DFT results

Crystal  Symmetry  Theory  Remark  Result
La2Ga6Al  Amm2  r2SCAN  -  magnetic moment per formula unit 0.00 μB
Gd<sub>2</sub>S<sub>3</sub> (gadolinium sesquisulfide)  Pnma  r2SCAN  the magnetic order is undecided  net magnetic moment per f.u. 0.00 μB
Fe<sub>5</sub>O<sub>8</sub>  C2/m  HISS  -  net magnetisation 18.00 μB per formula unit
CrCu<sub>5</sub>  Cmmm  WC  -  total spin moment 0.00 μB/formula unit
NiIr  Imma  LDA  -  net moment per formula unit 0.00 μB
Sc<sub>2</sub>SbAs  P6<sub>3</sub>/mmc  r2SCAN  -  total magnetic moment 0.00 μB/formula unit
Cu<sub>3</sub>V<sub>4</sub>O<sub>12</sub>  Cm  r²SCAN+U  -  net magnetic moment 1.00 μB per formula unit
K<sub>2</sub>Br  P6<sub>3</sub>/mmc  r²SCAN+rVV10  -  magnetic moment 0.00 μB/formula unit
CsCuWMo<sub>2</sub>O<sub>10</sub>  P2<sub>1</sub>/m  r²SCAN+U  -  magnetic moment per formula unit 0.00 μB
FeCoNi<sub>6</sub>  Cmcm  r2SCAN  another spin order may be lower  magnetic moment 9.36 μB per formula unit
C<sub>4</sub>H<sub>6</sub>CuN<sub>6</sub>S<sub>2</sub>  P2<sub>1</sub>/c  r²SCAN+rVV10  -  net moment 0.00 μB/formula unit
AcNbO<sub>4</sub>  I4<sub>1</sub>/a  HSE06  -  magnetic moment per formula unit 0.00 μB
Al<sub>2</sub>O<sub>3</sub> (alumina)  Pbam  r2SCAN  -  magnetic moment 0.00 μB per formula unit
Fe<sub>4</sub>B<sub>3</sub>  C2/c  r2SCAN  -  magnetic moment 7.96 μB/formula unit
GaSnPN<sub>4</sub>  I-4  r2SCAN  -  total spin moment 0.00 μB/formula unit
AcLaN3  No. 199  r2SCAN  -  total magnetic moment per formula unit 0.00 μB